{"formula": "Nb3O", "sg": "R-3c", "xc": "r2SCAN", "Nb 4d partial density of states at the Fermi level per eV per Nb atom": 0.74, "O 2p partial density of states at the Fermi level per eV per O atom": 0.041}
{"formula": "CaLaPd2Pt6B2", "sg": "P6/mmm, hexagonal", "xc": "r2SCAN", "Ca 3d partial density of states at the Fermi level per eV per Ca atom": 0.093, "La 5d partial density of states at the Fermi level per eV per La atom": 0.19, "La 4f partial density of states at the Fermi level per eV per La atom": 0.036, "Pd 4d partial density of states at the Fermi level per eV per Pd atom": 0.18, "Pt 5d partial density of states at the Fermi level per eV per Pt atom": 0.19, "B 2p partial density of states at the Fermi level per eV per B atom": 0.14}
{"formula": "Hf3Mn7Fe2", "sg": "R-3m, rhombohedral", "xc": "r2SCAN", "Hf 5d partial density of states at the Fermi level per eV per Hf atom": 0.71, "Mn 3d partial density of states at the Fermi level per eV per Mn atom": 0.55, "Fe 3d partial density of states at the Fermi level per eV per Fe atom": 0.60}
{"formula": "MgV6O15", "sg": "Cm, monoclinic", "xc": "r2SCAN+U", "V 3d partial density of states at the Fermi level per eV per V atom": 0.13, "O 2p partial density of states at the Fermi level per eV per O atom": 0.016}
{"formula": "Mn", "sg": "Im-3m, cubic", "xc": "r2SCAN", "Mn 3d partial density of states at the Fermi level per eV per Mn atom": 0.52}
{"formula": "In2Ga4Sn", "sg": "Cmmm", "xc": "r2SCAN", "In 5s partial density of states at the Fermi level per eV per In atom": 0.10, "In 5p partial density of states at the Fermi level per eV per In atom": 0.30, "Ga 4s partial density of states at the Fermi level per eV per Ga atom": 0.10, "Ga 4p partial density of states at the Fermi level per eV per Ga atom": 0.30, "Sn 5s partial density of states at the Fermi level per eV per Sn atom": 0.085, "Sn 5p partial density of states at the Fermi level per eV per Sn atom": 0.30}
{"formula": "Sc2CuAu2ZnAl2", "sg": "P-4m2, tetragonal", "xc": "r2SCAN", "Sc 3d partial density of states at the Fermi level per eV per Sc atom": 0.36, "Cu 3d partial density of states at the Fermi level per eV per Cu atom": 0.044, "Au 5d partial density of states at the Fermi level per eV per Au atom": 0.058, "Zn 3d partial density of states at the Fermi level per eV per Zn atom": 0.004, "Al 3p partial density of states at the Fermi level per eV per Al atom": 0.19}
{"formula": "La2PdGe", "sg": "P21/m, monoclinic", "xc": "r2SCAN", "La 5d partial density of states at the Fermi level per eV per La atom": 0.39, "La 4f partial density of states at the Fermi level per eV per La atom": 0.057, "Pd 4d partial density of states at the Fermi level per eV per Pd atom": 0.088, "Ge 4s partial density of states at the Fermi level per eV per Ge atom": 0.017, "Ge 4p partial density of states at the Fermi level per eV per Ge atom": 0.29}
{"formula": "LaHf2N3", "sg": "P-3m1, trigonal", "xc": "r2SCAN", "La 5d partial density of states at the Fermi level per eV per La atom": 0.46, "La 4f partial density of states at the Fermi level per eV per La atom": 0.12, "Hf 5d partial density of states at the Fermi level per eV per Hf atom": 0.26, "N 2p partial density of states at the Fermi level per eV per N atom": 0.063}
{"formula": "V6PtGa", "sg": "Amm2, orthorhombic", "xc": "r2SCAN", "V 3d partial density of states at the Fermi level per eV per V atom": 0.87, "Pt 5d partial density of states at the Fermi level per eV per Pt atom": 0.51, "Ga 4s partial density of states at the Fermi level per eV per Ga atom": 0.025, "Ga 4p partial density of states at the Fermi level per eV per Ga atom": 0.18}
{"formula": "Ra2CeIrO6", "sg": "Fm-3m", "xc": "r2SCAN", "Ra 6d partial density of states at the Fermi level per eV per Ra atom": 0.051, "Ce 5d partial density of states at the Fermi level per eV per Ce atom": 0.051, "Ce 4f partial density of states at the Fermi level per eV per Ce atom": 0.48, "Ir 5d partial density of states at the Fermi level per eV per Ir atom": 2.15, "O 2p partial density of states at the Fermi level per eV per O atom": 0.20}
{"formula": "Zr3Ni6Si5", "sg": "Pmmn, orthorhombic", "xc": "r2SCAN", "Zr 4d partial density of states at the Fermi level per eV per Zr atom": 0.55, "Ni 3d partial density of states at the Fermi level per eV per Ni atom": 0.54, "Si 3p partial density of states at the Fermi level per eV per Si atom": 0.24}
{"formula": "Ba4PdAu", "sg": "P4/mmm, tetragonal", "xc": "r2SCAN", "Ba 5d partial density of states at the Fermi level per eV per Ba atom": 0.76, "Pd 4d partial density of states at the Fermi level per eV per Pd atom": 0.053, "Au 5d partial density of states at the Fermi level per eV per Au atom": 0.020}
{"formula": "Sr2GaSnP", "sg": "P21/m, monoclinic", "xc": "r2SCAN+rVV10", "Sr 4d partial density of states at the Fermi level per eV per Sr atom": 0.032, "Ga 4s partial density of states at the Fermi level per eV per Ga atom": 0.002, "Ga 4p partial density of states at the Fermi level per eV per Ga atom": 0.050, "Sn 5s partial density of states at the Fermi level per eV per Sn atom": 0.00, "Sn 5p partial density of states at the Fermi level per eV per Sn atom": 0.012, "P 3p partial density of states at the Fermi level per eV per P atom": 0.015}
{"formula": "Zr5SnSb3", "sg": "P63/mcm, hexagonal", "xc": "r2SCAN", "Zr 4d partial density of states at the Fermi level per eV per Zr atom": 0.95, "Sn 5s partial density of states at the Fermi level per eV per Sn atom": 0.011, "Sn 5p partial density of states at the Fermi level per eV per Sn atom": 0.21, "Sb 5s partial density of states at the Fermi level per eV per Sb atom": 0.015, "Sb 5p partial density of states at the Fermi level per eV per Sb atom": 0.16}
{"formula": "Hf3PtAu2Zn3", "sg": "P-62m, hexagonal", "xc": "r2SCAN", "Hf 5d partial density of states at the Fermi level per eV per Hf atom": 1.09, "Pt 5d partial density of states at the Fermi level per eV per Pt atom": 0.19, "Au 5d partial density of states at the Fermi level per eV per Au atom": 0.093, "Zn 3d partial density of states at the Fermi level per eV per Zn atom": 0.012}
{"formula": "Rb2CrCl4", "sg": "I4/mmm", "xc": "r2SCAN+U+rVV10", "Cr 3d partial density of states at the Fermi level per eV per Cr atom": 0.51, "Cl 3p partial density of states at the Fermi level per eV per Cl atom": 0.040}
{"formula": "Ga5Sn2", "sg": "C2/m", "xc": "r2SCAN", "Ga 4s partial density of states at the Fermi level per eV per Ga atom": 0.061, "Ga 4p partial density of states at the Fermi level per eV per Ga atom": 0.25, "Sn 5s partial density of states at the Fermi level per eV per Sn atom": 0.078, "Sn 5p partial density of states at the Fermi level per eV per Sn atom": 0.41}
{"formula": "TiRhIrPt", "sg": "Pmmm, orthorhombic", "xc": "r2SCAN", "Ti 3d partial density of states at the Fermi level per eV per Ti atom": 0.23, "Rh 4d partial density of states at the Fermi level per eV per Rh atom": 0.50, "Ir 5d partial density of states at the Fermi level per eV per Ir atom": 0.49, "Pt 5d partial density of states at the Fermi level per eV per Pt atom": 0.27}
{"formula": "TiV6Mo2", "sg": "C2/m, monoclinic", "xc": "r2SCAN", "Ti 3d partial density of states at the Fermi level per eV per Ti atom": 0.93, "V 3d partial density of states at the Fermi level per eV per V atom": 1.24, "Mo 4d partial density of states at the Fermi level per eV per Mo atom": 0.52}
{"formula": "Tc8N", "sg": "P-3m1", "xc": "r2SCAN", "Tc 4d partial density of states at the Fermi level per eV per Tc atom": 0.75, "N 2p partial density of states at the Fermi level per eV per N atom": 0.13}
{"formula": "Ba2MgPd3As4", "sg": "P-4m2, tetragonal", "xc": "r2SCAN", "Ba 5d partial density of states at the Fermi level per eV per Ba atom": 0.19, "Pd 4d partial density of states at the Fermi level per eV per Pd atom": 0.33, "As 4s partial density of states at the Fermi level per eV per As atom": 0.019, "As 4p partial density of states at the Fermi level per eV per As atom": 0.42}
{"formula": "NdAuSn", "sg": "P63mc, hexagonal", "xc": "r2SCAN", "Nd 5d partial density of states at the Fermi level per eV per Nd atom": 0.29, "Au 5d partial density of states at the Fermi level per eV per Au atom": 0.032, "Sn 5s partial density of states at the Fermi level per eV per Sn atom": 0.004, "Sn 5p partial density of states at the Fermi level per eV per Sn atom": 0.076}
{"formula": "LaBiRu2O7", "sg": "Imma", "xc": "r2SCAN", "La 5d partial density of states at the Fermi level per eV per La atom": 0.013, "La 4f partial density of states at the Fermi level per eV per La atom": 0.006, "Bi 6s partial density of states at the Fermi level per eV per Bi atom": 0.023, "Bi 6p partial density of states at the Fermi level per eV per Bi atom": 0.080, "Ru 4d partial density of states at the Fermi level per eV per Ru atom": 0.73, "O 2p partial density of states at the Fermi level per eV per O atom": 0.075}